Simulation summary

RPA@r2SCAN run on indium monoantimonide (P63/mmc), under an applied pressure of 1 GPa finished: enthalpy relative to the rocksalt structure = 33.05 meV/atom
r2SCAN+D3(BJ) run on ordered Hf0.25Zr0.25Ti0.5S2 (C2/m), nanosheet, 2-layer-thick film finished: cleavage energy = 0.40 J/m²